Simulation summary

tetragonal CrPt5 intermetallic (P4/mmm); PET-OMat-S (machine-learned potential); shear modulus (VRH average): 75.79 GPa; Hill-averaged Young's modulus: 203.9 GPa; elastic stiffness constant C11: 375.1 GPa; elastic stiffness constant C12: 110.6 GPa; elastic stiffness constant C13: 177.7 GPa; elastic stiffness constant C33: 291.6 GPa
monoclinic niobium vanadium nitride (Nb2V4N3) (C2); PET-OMat-S (machine-learned potential); lowest q = 0 optical phonon frequency ν_opt (minus sign if imaginary): 140.6 1/cm
tetragonal Sn3CGe2 (P-4m2), uniaxial strain ε = +0.75% along [001]; GGA-PBEsol; V/N: 23.8 Å³/atom
Ca3CrN4 (Pmn21); r2SCAN meta-GGA; electron effective mass for density of states calculations: 5.9 mₑ; CB effective density of states at 300 K: 3.6e+20 per cm³; ΔE to next CB: 0.00 eV; effective hole mass: 3.4 mₑ; hole density-of-states effective mass: 3.9 mₑ; effective valence band density of states (300 K): 1.9e+20 per cm³
cubic copper magnesium oxide (Cu6MgO8) (Fm-3m); HSE06 hybrid DFT; highest Cu on-site moment magnitude within atom-centered spheres: 0.69 μ_B
orthorhombic BiAg2GeS4 (Pmn21); r2SCAN+rVV10; average Bader volume per Ag atom: 21.1 Å^3; average Bader volume per Bi atom: 28.2 Å^3; average Bader volume per Ge atom: 13.3 Å^3; average Bader volume per S atom: 25.4 Å^3
hexagonal La2Ir7Al12 intermetallic (P-6); r2SCAN meta-GGA; Al 3p PDOS per atom integrated over occupied states: 2.1; mean energy of the filled aluminum 3p states measured from the Fermi level: -4.07 eV
Sb(0001) bonded to La2SiO5(100); r2SCAN+rVV10 with HSE06 band edges; φBn: 3.61 eV
Ni(111) bonded to N-terminated MoN(11−20); r2SCAN+rVV10; ideal work of separation (W_sep): 2.39 J m-2; work of adhesion (capped at twice the metal surface energy): 2.39 J m-2; Young's contact angle: 92 °; interfacial spacing d: 0.94 Å
amorphous (CaO)0.383(Al2O3)0.185(SiO2)0.368(MgO)0.065; r2SCAN+rVV10 (remark: a learned potential made the glass); high-frequency dielectric constant ε∞: 2.68; static dielectric constant ε0: 8.82
rhombohedral calcium rhodium silicide (Ca2Rh3Si) (R-3m); r2SCAN meta-GGA; energy width ΔE of the hyperbolic window: 0.00 eV; mean interband ε″ (800–2500 nm): 32
orthorhombic ScNi2Ga intermetallic (Cmcm); PBEsol+DMFT; maximum long-time d-shell magnetic moment in the paramagnetic phase: 0.043 μ_B; largest instantaneous d-shell magnetic moment: 1.000 μ_B; mass enhancement m*/m: 1.160
LaAl4Si3 (Cmcm); GGA-PBEsol; V/N: 19.0 Å³/atom
ZrW2(111)/Nb4AlC3(0001) junction; r2SCAN+rVV10; separation work: 5.94 J m-2; minimum interfacial distance: 2.85 Å; work function of ZrW2 minus that of Nb4AlC3: 0.425 eV
monoclinic In2BBi3 (Cm); HSE12s+SOC; DOS within ~0.2 eV of EF: 0.438 states/eV per atom
tetragonal magnesium zirconium molybdenum oxide (MgZrMoO6) (P42nm); r2SCAN meta-GGA; electron effective mass for density of states calculations: 4.7 mₑ; CB effective density of states at 300 K: 2.6e+20 per cm³; ΔE to next CB: 0.14 eV; effective hole mass: 2.1 mₑ; hole density-of-states effective mass: 2.1 mₑ; effective valence band density of states (300 K): 7.7e+19 per cm³